formula  space group  functional  remark  result
hexagonal Hf2 O1 Se1  P6_3/mmc, hexagonal  PBEsol  -  unit cell volume 119.3 Å³; number of formula units Z 2
monoclinic N2 Ti1 Zr2  C2/m, monoclinic  r²SCAN  -  unit cell volume (Z = 4) 270.0 Å³; volume per atom 13.50 Å³
monoclinic Ca4 O5 Sr1  C2/m, monoclinic  r²SCAN  -  unit cell volume (20 atoms) 289.2 Å³
orthorhombic Cr1 Hf1 Ta1  Imma, orthorhombic  r²SCAN  -  unit cell volume (12 atoms) 204.9 Å³
AuLi5Cl6  R3  PBE  -  unit cell volume (hexagonal axes) 787.4 Å³; number of formula units Z 3; volume per atom 21.87 Å³
trigonal Ag1 Al1 Ca1 F6  P-31c, trigonal  r²SCAN  -  unit cell volume (Z = 2) 249.7 Å³
hexagonal As1 Mo2 N1  P-6m2, hexagonal  PBEsol+SOC  -  unit cell volume 50.47 Å³; number of formula units Z 1
monoclinic Pb2 Se1 Sr1 Te2  C2, monoclinic  PBEsol  -  unit cell volume (24 atoms) 780.6 Å³; volume per atom 32.52 Å³
V6Au  R-3  PET-OMAD-S (machine-learned potential)  -  unit cell volume (hexagonal axes) 283.1 Å³; number of atoms in the cell 21; volume per atom 13.48 Å³
tetragonal Ge2 Na2 Se6 Zn1  I4/mcm, tetragonal  optB86b-vdW  -  unit cell volume (Z = 4) 1134 Å³
orthorhombic C2 Lu1 Ni1  Amm2, orthorhombic  BLYP  -  unit cell volume 97.20 Å³; number of formula units Z 2
ZnSiO3  C2/m  MACE-MPA-0 (machine-learned potential)  -  unit cell volume (Z = 4) 197.8 Å³; volume per atom 9.890 Å³
monoclinic O8 Si1 Sn3  P2, monoclinic  MACE-MPA-0 (machine-learned potential)  -  unit cell volume 133.4 Å³; number of atoms in the cell 12
rhombohedral Ag1 As2 Co1 Si2  R3m, rhombohedral  PBE  -  unit cell volume (hexagonal axes) 312.0 Å³; number of formula units Z 3
InAl3Sb4  R3m  PBEsol  -  unit cell volume (hexagonal axes) 734.3 Å³; number of atoms in the cell 24
triclinic Ge3 Hg1 I12 Zn2  P1, triclinic  r²SCAN  -  unit cell volume 713.5 Å³; number of atoms in the cell 18
orthorhombic sodium trisulfide  Cmc2_1, orthorhombic  PET-OMat-S+D3(BJ) (machine-learned potential)  -  unit cell volume 404.3 Å³; number of atoms in the cell 20
BeMn2S2Se  P3m1  r²SCAN  not the ground state  unit cell volume (6 atoms) 123.5 Å³; volume per atom 20.58 Å³
hexagonal molybdenum phosphide  -  PBE  -  unit cell volume (2 atoms) 29.07 Å³
tetragonal La1 Mg6 Sc1  P4/mmm, tetragonal  PBEsol  -  unit cell volume (8 atoms) 191.5 Å³; volume per atom 23.94 Å³
orthorhombic antimony(III) fluoride  Ama2, orthorhombic  r²SCAN+rVV10  -  unit cell volume (16 atoms) 247.7 Å³; volume per atom 15.48 Å³
tetragonal Ac1 I1 Ir1  P4/nmm, tetragonal  rev-vdW-DF2  -  unit cell volume 187.3 Å³; number of atoms in the cell 6
tetragonal Ge2 Si1 Sn1  I-42d, tetragonal  r²SCAN  -  unit cell volume 394.2 Å³; number of atoms in the cell 16
orthorhombic Li1 O1 Rb1  Pnma, orthorhombic  HSE06  -  unit cell volume (12 atoms) 204.5 Å³